First-principles data

With SCAN+rVV10, we obtain for In3N2P (No. 36) a conduction-band effective mass of 0.04 mₑ.
Calculations on Ho5In3 (P63/mcm) with DFT (r2SCAN) yield a color coordinate L* of 79, an a* value of -1, a yellowness (b*) of 11 and a CIE 1976 a,b chroma of 11.